## Pd3Ag4Bi (space group I4/mmm, no. 139)
r²SCAN results
CIE L*: 83
CIELAB red-green coordinate a*: 0.00
b* (CIELAB color): 4
CIE 1976 a,b chroma: 4

## ScZn11 (space group I41/amd, no. 141)
r²SCAN results
CIE L*: 86
CIELAB red-green coordinate a*: -2
b* (CIELAB color): -1
CIE 1976 a,b chroma: 2

## Hf4C2SbP (space group P-6m2)
r²SCAN results
CIE L*: 77
CIELAB red-green coordinate a*: 3
b* (CIELAB color): 7
CIE 1976 a,b chroma: 8

## MgIrP (space group P21/c)
r²SCAN results
CIE L*: 72
CIELAB red-green coordinate a*: 2
b* (CIELAB color): 1
CIE 1976 a,b chroma: 2

## Sr2RhIrSn4 (space group Amm2, no. 38)
r²SCAN results
CIE L*: 70
CIELAB red-green coordinate a*: 3
b* (CIELAB color): 1
CIE 1976 a,b chroma: 3

## Ca2AgIn7 (space group P-4m2)
r²SCAN results
CIE L*: 83
CIELAB red-green coordinate a*: 2
b* (CIELAB color): -4
CIE 1976 a,b chroma: 4

## BaCd2F7 (space group I4/mmm, no. 139)
r²SCAN results
CIE L*: 14
CIELAB red-green coordinate a*: -3
b* (CIELAB color): -4
CIE 1976 a,b chroma: 5

## B2 ScIr
r²SCAN results
CIE L*: 79
CIELAB red-green coordinate a*: 1
b* (CIELAB color): 28
CIE 1976 a,b chroma: 28

## YPt4Ga2 (space group P42/mnm, no. 136)
r²SCAN results
CIE L*: 80
CIELAB red-green coordinate a*: 2
b* (CIELAB color): 3
CIE 1976 a,b chroma: 3

## YZrCu2Ga2 (space group P-6m2, no. 187)
r²SCAN results
CIE L*: 73
CIELAB red-green coordinate a*: 2
b* (CIELAB color): 1
CIE 1976 a,b chroma: 2

## NaYNiH6 (space group F-43m)
r²SCAN results
CIE L*: 53
CIELAB red-green coordinate a*: 2
b* (CIELAB color): -13
CIE 1976 a,b chroma: 13

## SrGaGe (space group P63/mmc, no. 194)
r²SCAN results
CIE L*: 71
CIELAB red-green coordinate a*: 0.00
b* (CIELAB color): -1
CIE 1976 a,b chroma: 1